DFT results

| compound | symmetry | functional | result | measured |
|---|---|---|---|---|
| MgRhNiIn | F-43m | PBEsol+DMFT | electronic specific heat coefficient 7.948 mJ/(mol K²) | - |
| Zr2NiP2 | P63/mmc | PBEsol+DMFT | electronic specific heat coefficient 1.595 mJ/(mol K²) | - |
| K2S3 | Cmc21, #36 | r²SCAN+rVV10 | phonon entropy at 50 K 22.0 J/(mol K); phonon entropy at 100 K 66.0 J/(mol K); phonon entropy at 200 K 132.0 J/(mol K); phonon entropy at 298 K 176.5 J/(mol K); phonon entropy at 600 K 260.0 J/(mol K); phonon entropy at 1000 K 323.0 J/(mol K) | standard entropy 180 J/(mol K) (orthorhombic) |
| ZnIrRhSc | Pmmm, #47 | DFT-r2SCAN | energy above the convex hull 31 meV/atom; energy of cohesion 5.28 eV/atom; DOS at the Fermi level 0.36 per eV per atom; bare Sommerfeld coefficient 3.40 mJ/(mol K²); ρ_calc 11.37 g cm⁻³; spin-orbit-corrected formation energy per atom -0.745 eV/atom | - |
| Co3B7O13I | R3c, #161 | r²SCAN+U | isochoric molar heat capacity at 50 K 38 J/(mol K); isochoric molar heat capacity at 100 K 108 J/(mol K); isochoric molar heat capacity at 200 K 228 J/(mol K); isochoric molar heat capacity at 298 K 326 J/(mol K); isochoric molar heat capacity at 600 K 487 J/(mol K); isochoric molar heat capacity at 1000 K 552 J/(mol K) | - |
| NiCo3Pt | Cm, #8 | PBEsol+DMFT | electronic specific heat coefficient 82.55 mJ/(mol K²) | - |
| NaHgF3 | P213 | DFT-r2SCAN | phonon entropy at 50 K 21.0 J/(mol K); phonon entropy at 100 K 55.5 J/(mol K); phonon entropy at 200 K 116.5 J/(mol K); phonon entropy at 298 K 160.0 J/(mol K); phonon entropy at 600 K 243.0 J/(mol K); phonon entropy at 1000 K 306.0 J/(mol K) | - |
| AlLa3O6 | Cmc21, #36 | r²SCAN, quasi-harmonic to first order, at constant pressure, with the electrons' part, if any | heat capacity at constant pressure at room temperature (r2SCAN) 203 J/(mol K) | - |
| Li2RhGa | F-43m | PBEsol+DMFT | electronic specific heat coefficient 3.136 mJ/(mol K²) | - |
| Pt3Rh3Np2 | Pmmm, #47 | DFT-r2SCAN | energy of cohesion 6.01 eV/atom; DOS at the Fermi level 1.02 per eV per atom; bare Sommerfeld coefficient 19.20 mJ/(mol K²); ρ_calc 16.7 g cm⁻³; spin-orbit-corrected formation energy per atom -0.753 eV/atom | - |
| Ge3Sb2O9 | P63/m | r²SCAN+rVV10 | phonon entropy at 50 K 38 J/(mol K); phonon entropy at 100 K 101 J/(mol K); phonon entropy at 200 K 218 J/(mol K); phonon entropy at 298 K 312 J/(mol K); phonon entropy at 600 K 515 J/(mol K); phonon entropy at 1000 K 683 J/(mol K) | - |
| Bi3Pt2Ca2 | C2/m, #12 | r²SCAN+rVV10 | energy above the convex hull 141 meV/atom; energy of cohesion 4.08 eV/atom; DOS at the Fermi level 0.48 per eV per atom; bare Sommerfeld coefficient 7.98 mJ/(mol K²); ρ_calc 10.27 g cm⁻³; spin-orbit-corrected formation energy per atom -0.540 eV/atom | - |